1. MnCo2Ga4 in R-3m, (0001) surface: RPBE E_ads(N) from RPBE 1.04 eV